formula & space group & method & result \\
\hline
Au5SiSn & P4/mmm & DFT (r2SCAN) & E_above_hull 71 meV atom⁻¹; cohesion energy 3.56 eV per atom; electronic density of states at the Fermi level N(EF) 0.33 per eV per atom; band-structure Sommerfeld coefficient γ_band 5.39 mJ/(mol K²); density ρ 14.49 g/cm^3; heat of formation with spin-orbit effects included 0.019 eV per atom \\
ordered Mg0.8Zn0.2In & P-1 & DFT (r2SCAN) & E_above_hull 50 meV atom⁻¹; cohesion energy 2.11 eV per atom; electronic density of states at the Fermi level N(EF) 0.34 per eV per atom; band-structure Sommerfeld coefficient γ_band 1.58 mJ/(mol K²); density ρ 5.50 g/cm^3 \\
Hf3MgN & Cmcm & DFT (r2SCAN) & E_above_hull 99 meV atom⁻¹; cohesion energy 5.86 eV per atom; electronic density of states at the Fermi level N(EF) 0.52 per eV per atom; band-structure Sommerfeld coefficient γ_band 6.15 mJ/(mol K²); density ρ 10.73 g/cm^3; heat of formation with spin-orbit effects included -0.744 eV per atom \\
CoY3 & C2/m & DFT (r2SCAN) & E_above_hull 12 meV atom⁻¹; cohesion energy 4.32 eV per atom; electronic density of states at the Fermi level N(EF) 0.73 per eV per atom; band-structure Sommerfeld coefficient γ_band 6.88 mJ/(mol K²); density ρ 5.00 g/cm^3 \\